Computed values

At the r2SCAN+rVV10 level, triclinic Gd3NCl6 in P-1 shows a unit cell volume of 496.6 Å³ and a number of atoms in the cell of 20.
According to PBE, tetragonal TlAgF4 in I-4m2 has a unit cell volume of 243.2 Å³ and a number of atoms in the cell of 12.
At the r2SCAN+rVV10 level, monoclinic CsAgPSe3 in P2_1/c shows a volume of the conventional unit cell of 706.8 Å³ and a number of atoms in the cell of 24.
At the HSEsol level, triclinic Pb7CrSn8Te16 in P1 shows a conventional cell volume of 1017 Å³ and a number of atoms in the cell of 32.
At the SevenNet-0 (machine-learned potential) level, tetragonal Zn2SO in P-4m2 shows a conventional cell volume of 63.67 Å³ and a number of atoms in the cell of 4.
At the r2SCAN level, Pr2Fe2Si2C in C2/m shows a unit-cell volume (14 atoms) of 246.3 Å³.
According to PBE, Ba2CuBS4 in Fddd has a cell volume V (64 atoms) of 1496 Å³.
According to r2SCAN+rVV10, SnSc2Te4 in R-3m has a unit-cell volume (hexagonal axes) of 645.4 Å³ and a number of atoms in the cell of 21.